Simulation summary

Compound	Symmetry	System	Theory	Remark	Net magnetic moment [μB/atom]	observed
Mo2CrFe3	R-3m	-	DFT (r2SCAN)	-	0.0	-
Ca2MnN3	C2/c	-	DFT (r2SCAN)	-	0.0	-
FeOs2GaAlSi3	P-1	-	DFT (r2SCAN)	-	0.0	-
Lu2UO6	P2/c	-	DFT (r2SCAN)	-	0.0	-
TaPt2B	P21/m	-	DFT (r2SCAN)	-	0.0	-
manganese monogermanide	P213	(111)-plane biaxial strain: -2%	DFT (r2SCAN)	-	1.2	unstrained MnGe (B20, P213): saturation moment per atom 0.95 μB (in a saturating field, 5 K, approximate; field-induced technical saturation above about 13 T, helimagnet, magnetization curves)
Cs3Tl2PuO6	C2/m	-	DFT (r2SCAN)	-	0.1	-
CeZnCd	P-62m	-	DFT-PBEsol	doubtful	0.2	-
VRuRh	P63/mmc	-	DFT (r2SCAN)	-	0.0	-
SrScO2	C2/c	-	DFT (r2SCAN)	the magnetic order is undecided	0.0	-
Ba6Y2Co4O15	P2/c	-	r2SCAN+U	-	0.0	-
Pt5Mn	P4/mmm	-	r2SCAN+SOC	not the ground state	0.7	-
Sr2CuGa	R3m	-	r2SCAN+rVV10	-	0.1	-
UFe2P2	P4/nmm	-	PBEsol+SOC	-	0.0	-
TiVO4	Pmma	-	r2SCAN+rVV10	the magnetic order is undecided	0.2	-
CrRh2Se4	C2/m	↑↑↓ spin order	hybrid DFT (HSE06)	-	0.2	-
CaNiUS3	Cmcm	-	DFT (r2SCAN)	-	0.3	-
Fe3Ni3C2	P321	1 + 1 superlattice	r2SCAN-L	-	0.7	-
RaCuO2	Cmcm	-	r2SCAN+U	-	0.0	-
BaPtAl2	R-3m	-	DFT (r2SCAN)	-	0.2	-
SrLa2Mn3O9	P-3c1	-	r2SCAN+U	-	0.7	-
Y6Bi17TiO36	P1	-	DFT (r2SCAN)	the magnetic order is undecided	0.0	-
HfZr2N4	Cmcm	-	hybrid DFT (HSE06)	-	0.0	-
AgCrF5	C2/m	-	r2SCAN+U	-	0.0	-
W2Co3Ni3(10-10) surface	R32	3.9 Å thick layer	DFT-PBEsol	-	0.3	-
Ca2Pt2Ge	C2/c	-	DFT (r2SCAN)	-	0.0	-
MnFe2MgN	P4/mmm	+2% equibiaxial strain in (001), other strain components zero	SOGGA	-	0.9	-
vanadium(II) selenide	P63/mmc	-	DFT-PBEsol	not the ground state	1.0	-
MnAgAu2	I-4m2	-	DFT (r2SCAN)	-	0.0	-
Ti4CoGa	P4/mcc	-	DFT (r2SCAN)	-	0.1	-
K3BaPu2O9	Cm	-	DFT (r2SCAN)	-	0.1	-
CuFeRhS4	P4122	-	DFT (r2SCAN)	-	0.0	-